Simulation summary

formula; space group; system; functional; remark; energy of formation [eV]
RuSeTe; #198; Ru_Te⁰, vs. pure elements, 24 atoms/cell; DFT-PBEsol; -; 3.7
InAl3P2Sb2; #156; In_P⁰ (next to 3 Al and 1 In), vs. pure elements, 32 atoms/cell; PET-OMat-S (machine-learned potential); -; 2.4
NbTi2C3; #164; H_i⁰, vs. pure elements, 24 atoms/cell; hybrid DFT (HSE06); doubtful: it includes the strain energy of another functional's geometry; 1.1
Mg6ZnGa; #12; Mg_Zn⁰, vs. pure elements, 32 atoms/cell; DFT (r2SCAN); -; 0.0